First-principles data

crystal, space group, case, method, remark, result
La2Ni7Al12, P-6, -, r²SCAN, -, modulus of rigidity (G) 53.4 GPa; elastic modulus (E) 139 GPa; transverse contraction ratio 0.30; calculated density 5.22 g/cm^3; bulk modulus 119 GPa; universal anisotropy factor AU 0.50
MgZn2Hg3S5Se, Cm, -, HSE, doubtful: it includes the strain energy of another functional's geometry, "E_mix (ref. MgZn5S5Se and MgHg5S5Se, both Cm) 8.200 meV atom⁻¹"
Mg2Pt3Ge, "P6_3/mmc, no. 194", -, r²SCAN, -, unscreened Drude plasma frequency ħω_p 4.21 eV; minimum unscreened ħω_p over polarizations 3.36 eV; lowest plasmon frequency 16.18 eV; −Re(ε)/Im(ε) at a wavelength of 633 nm 0.16; solar absorptivity of the opaque material 41 %; visible light transmittance of a 10 nm film 26 %
SrPd2Bi2, "P2_1/m, no. 11", -, r2SCAN+rVV10, -, CIELAB lightness L* 73; CIELAB red-green coordinate a* 7; b* 17; C*ab 18
Sc8C3S5, "R-3m, no. 166", -, r²SCAN, -, atomic volume 16 A^3/atom
PrRh2Si2, I4/mmm, -, r²SCAN, -, modulus of rigidity (G) 89 GPa; elastic modulus (E) 221 GPa
Ga6Sb3SeS2, C2/m, -, GGA-PBEsol, doubtful: the cell and its end members may not have kept one structure, "E_mix (ref. Ga2SbSe and Ga2SbS, both R-3m) 1.381 meV atom⁻¹"
Au2ZrGa, "I4/mmm, no. 139", -, r²SCAN, -, density of electronic states at εF 0.46 per eV per atom
ordered TiPtSn0.5Si0.5, "Pm, no. 6", "Pt vacancy defect (Vac_Pt), 1a site (0.5, 0, 0.75), most favorable growth conditions for the defect", r2SCAN with HSE06 band edges, further charges may be stable, formation energy with the Fermi level at midgap 1.77 eV
LiBaAs, "P-6m2, no. 187", Li-on-Ba antisite defect (Li_Ba), HSE, further charges may be stable, charge-state transition level (-/3+) referenced to the VBM 0.04 eV; charge-state transition level (-/3+) under the CBM 1.18 eV
ordered Cs1.5Rb0.5AuP, "Pm, no. 6", -, r²SCAN, -, calculated Eg 0.9 eV
Mg3In4Bi, "C2/m, no. 12", -, r²SCAN, -, per-atom electron population of the occupied Bi(6p) states 3.8; normalized first moment of the occupied Bi 6p projected density of states about EF -3.16 eV